Within r2SCAN+rVV10, potassium hexachloroplatinate (I4/m, No. 87) is found to have an energy offset between the first and second valence bands of 0.00 eV.